DFT results

Compound  Space group  System  Method  Bulk elastic modulus [GPa]
Mg4V2O9  No. 165  -  r2SCAN+U  169
antimony arsenide (SbAs)  No. 166  -  r2SCAN+D4  41
BaAuSn  No. 44  -  PBEsol  50
MgCo3Al2  No. 123  -  r2SCAN  119
RbScTe2  No. 166  -  PBEsol  33
Sr2Mn2O5  No. 55  -  r2SCAN+U  121
AgAl3Sb2Te2  No. 115  -  PBEsol  52
Au8Ga2Sb  C2/m  -  r2SCAN  84
CaCo3Si7  No. 167  -  r2SCAN  153
Ta5Mn  P4/mmm  -  SevenNet-l3i5 (machine-learned potential)  214
V6SiB  No. 26  -  r2SCAN  206
CsIO3  Pmn21  -  r2SCAN  23
Lu3MgZrN5  No. 156  -  r2SCAN  181
Sr3Tl  P4/mmm  on the lattice of Sr3Al  HSE06  21
CaLaRhGe2  No. 12  -  r2SCAN  71
PtCuAs  No. 12  -  r2SCAN  132